Simulation summary

L10 TiAl, under biaxial strain of +3% in the (001) plane; revPBE (remark: without LO-TO splitting); maximum zone-center phonon frequency (no LO-TO splitting) 301 cm^-1